First-principles data

indium(II) telluride (InTe) in Pm-3m was studied in mBEEF, where its unit cell volume equals 56.28 Å³ and its number of atoms in the cell equals 2.
ordered Sn0.25Si0.75 in P3m1 was studied in PET-OMat-S (machine-learned potential), where its unit cell volume equals 95.72 Å³ and its number of atoms in the cell equals 4.
Within r²SCAN+rVV10, 4Hb-tantalum(IV) sulfide is found to have a unit cell volume of 231.0 Å³, a number of atoms in the cell of 12 and a volume per atom of 19.25 Å³.
Ag2CuIn intermetallic in Pmm2 was studied in PBE, where its unit cell volume equals 140.4 Å³ and its number of formula units Z equals 2.
Within rev-vdW-DF2, CN6O in Pnma is found to have a unit cell volume of 423.8 Å³ and a number of formula units Z of 4.
the sodium lithium cerium oxide Na2Li6CeO6 in R-3 was studied in r²SCAN, where its unit cell volume (hexagonal axes) equals 459.9 Å³, its number of formula units Z equals 3 and its volume per atom equals 10.22 Å³.
antimony(III) fluoride (SbF3) in Aea2 was studied in r²SCAN, where its unit cell volume (32 atoms) equals 522.9 Å³.
CNTi6 in C2 was studied in r²SCAN, where its unit cell volume (Z = 2) equals 226.7 Å³.
the cesium potassium lithium telluride Cs2KLiTe2 in Ibam was studied in r²SCAN+rVV10, where its unit cell volume equals 970.3 Å³, its number of atoms in the cell equals 24 and its volume per atom equals 40.43 Å³.
Within r²SCAN, Sn4Ge3 in C2/m is found to have a unit cell volume of 353.6 Å³ and a number of formula units Z of 2.
Within r²SCAN, AsC2GaMo4 in P-6m2 is found to have a unit cell volume (Z = 1) of 106.9 Å³ and a volume per atom of 13.36 Å³.
Within AM05, the tantalum molybdenum carbide TaMoC2 in P4/mmm is found to have a unit cell volume (Z = 1) of 42.17 Å³ and a volume per atom of 10.54 Å³.
Within r²SCAN, PdAu3 intermetallic in I4/mmm is found to have a unit cell volume (8 atoms) of 135.0 Å³.
hafnium(IV) chloride (HfCl4) in P2/c was studied in PBE+D3(BJ), where its unit cell volume (Z = 2) equals 272.8 Å³.
Within PBEsol+SOC, Hg3BiClI2 in Pm is found to have a unit cell volume (7 atoms) of 253.3 Å³.
Ge3Mg8Si in Pm-3m was studied in PBE, where its unit cell volume equals 262.0 Å³, its number of formula units Z equals 1 and its volume per atom equals 21.84 Å³.
AlPTe4 in P-42c was studied in r²SCAN+rVV10, where its unit cell volume equals 416.5 Å³ and its number of atoms in the cell equals 12.
HfRuNiZn in Pmmm was studied in LDA, where its unit cell volume (Z = 1) equals 54.47 Å³.
Within r²SCAN, the barium aluminum niobium oxide Ba4AlNbO8 in Cmmm is found to have a unit cell volume (28 atoms) of 428.1 Å³.
Within r²SCAN, AgCu5 intermetallic in Pmmm is found to have a unit cell volume of 74.82 Å³ and a number of formula units Z of 1.
Within r²SCAN+rVV10, the thallium tin sulfide TlSnS3 in P-1 is found to have a unit cell volume of 259.6 Å³ and a number of atoms in the cell of 10.
Within PBEsol, Ca6SeS5 in C2/m is found to have a unit cell volume (Z = 2) of 549.5 Å³.
Within HSE06, the barium aluminum lead hydride BaAlPbH in P3m1 is found to have a unit cell volume (4 atoms) of 100.1 Å³.
Nb3Mn2Pd intermetallic in P4/mmm was studied in MS0, where its unit cell volume equals 89.45 Å³ and its number of formula units Z equals 1.